According to r2SCAN, Ag3AlSn (No. 11) has a convex hull distance ΔE_hull of 117 meV/atom, an E_coh of 3.03 eV atom⁻¹, a density of states at the Fermi level of 0.32 per eV per atom, a Sommerfeld constant without mass enhancement of 3.75 mJ/(mol K²), a ρ_calc of 8.37 g cm⁻³ and a heat of formation with spin-orbit effects included of 0.066 eV atom⁻¹.